Calculated properties

ZnTiLa<sub>2</sub>As<sub>2</sub>O<sub>2</sub> [P-4m2] by r2SCAN → atomic volume 19 Å^3/atom